Computed values

At the GFN1-xTB (tight binding) level, ordered Sn0.25Ge0.75 (space group P-4m2) (+1% (001) biaxial strain) shows an E(ε) − E(0) of 1.419 meV/atom and a mean in-plane stress σ∥ (positive = tensile) of 0.835 GPa.